| formula | symmetry | case | method | remark | workfunction [eV] |
|---|---|---|---|---|---|
| TiCr2 | - | slab cut parallel to the (10-10) plane, about 8 Å thick, with molybdenum in place of the outermost chromium | DFT-r2SCAN | - | 4.0 |
| (110)-oriented YAuCuIn surface | F-43m | 4.8 Å slab | rMS-RPBEl | - | 3.6 |
| La2AsSe | I41/amd | (001) surface, 6.1 Å film | MS1 | doubtful | 2.6 |
| (20-21)-oriented Ta2Co9Si surface | P-3m1 | - | DFT-r2SCAN | - | 4.9 |
| ZrNi2 | Fd-3m | (111) surface, ending in Zr over Ni | DFT-r2SCAN | - | 4.0 |
| Ti2Mo3N6 | P63/mcm | (0001) surface | DFT-r2SCAN | - | 3.5 |
| (112)-oriented ScCoGa5 surface | P4/mmm | NSP calculation | DFT-r2SCAN | - | 4.5 |
| (100)-oriented HfCuSiAs surface | P4/nmm | 7.2 Å slab | DFT-PBEsol | - | 4.7 |